{"formula": "rock-salt NaBr", "xc": "LDA", "volume of the conventional unit cell [Å³]": 194.3, "number of atoms in the cell": 8}
{"formula": "Li2Bi2SeS", "sg": "Pm", "xc": "SOGGA", "unit cell volume [Å³]": 145.2, "number of formula units Z": 1}
{"formula": "Cd4Hg2Se2Te3S", "sg": "C2", "xc": "PBEsol", "remark": "doubtful: it relaxed to a cell whose proportions differ from the given one's by over 8%", "volume of the unit cell (Z = 2) [Å³]": 734.1}
{"formula": "Pb₄As₂ClBr", "sg": "P2/m, #10", "xc": "PBEsol", "unit cell volume [Å³]": 232.1, "number of formula units Z": 1}
{"formula": "Heusler Co₂FeIn", "xc": "PBEsol", "cell volume V [Å³]": 204.3, "number of atoms in the cell": 16}
{"formula": "rutile-type IrO₂", "xc": "LDA", "volume of the unit cell (Z = 2) [Å³]": 61.97}
{"formula": "SrIn", "sg": "Pm-3m", "xc": "r2SCAN", "remark": "doubtful", "unit cell volume [Å³]": 67.01, "number of formula units Z": 1}
{"formula": "Sc₃InGa₂Al₄P₁₀", "sg": "C2, #5", "xc": "PBEsol", "unit cell volume (Z = 2) [Å³]": 890.0}
{"formula": "Rb₃I₂ClF₆", "sg": "C2/m, #12", "xc": "PBEsol", "volume of the conventional unit cell (24 atoms) [Å³]": 664.3}
{"formula": "AuInPd", "sg": "R3̄m, #166", "xc": "PBEsol", "volume of the unit cell (hexagonal axes, 18 atoms) [Å³]": 336.7}
{"formula": "BaCu₂SiTe₃Se", "sg": "Cm, #8", "xc": "SevenNet-l3i5 (machine-learned potential)", "cell volume V [Å³]": 463.6, "number of atoms in the cell": 16, "volume per atom [Å³]": 28.98}
{"formula": "BaHfBi₂O₈", "sg": "C2/m, #12", "xc": "MACE-MPA-0 (machine-learned potential)", "unit cell volume (Z = 2) [Å³]": 398.5}
{"formula": "LaBr", "sg": "P-3m1", "xc": "vdW-DF-cx", "unit-cell volume [Å³]": 149.9, "number of formula units Z": 2}
{"formula": "VCu₈", "sg": "I4/mmm, #139", "xc": "r2SCAN", "volume of the conventional unit cell [Å³]": 215.3, "number of formula units Z": 2}
{"formula": "Ge₃C", "sg": "R3m, #160", "xc": "PET-OMat-S (machine-learned potential)", "volume of the conventional unit cell (hexagonal axes, 12 atoms) [Å³]": 211.5, "volume per atom [Å³]": 17.63}
{"formula": "AgZn₂GaS₄", "sg": "Pmn2₁, #31", "xc": "r2SCAN", "cell volume (Z = 2) [Å³]": 328.8}
{"formula": "Sn9O14", "sg": "P2/c", "xc": "r2SCAN+rVV10", "cell volume (Z = 2) [Å³]": 647.7, "volume per atom [Å³]": 14.08}
{"formula": "PtAlSbO₆", "sg": "P4₂nm, #102", "xc": "r2SCAN", "unit cell volume [Å³]": 187.9, "number of atoms in the cell": 18}
{"formula": "Hf₂N₂O", "sg": "P3̄m1, #164", "xc": "TPSS", "unit cell volume [Å³]": 59.14, "number of atoms in the cell": 5}
{"formula": "KLi2LaBr6", "sg": "R3", "xc": "PBEsol", "unit cell volume (hexagonal axes) [Å³]": 876.6, "number of atoms in the cell": 30}
{"formula": "Ge3VS8F48", "sg": "P-1", "xc": "r2SCAN+rVV10", "volume of the conventional unit cell (60 atoms) [Å³]": 836.4}
{"formula": "KIrTe₂S₆", "sg": "P3̄, #147", "xc": "r2SCAN", "unit cell volume (10 atoms) [Å³]": 302.7}
{"formula": "Na9CaZr24N36", "sg": "Pm", "xc": "r2SCAN", "cell volume V (Z = 1) [Å³]": 935.2}
{"formula": "Mn₂AsTe", "sg": "I4̄2d, #122", "xc": "r2SCAN", "volume of the unit cell (16 atoms) [Å³]": 438.6}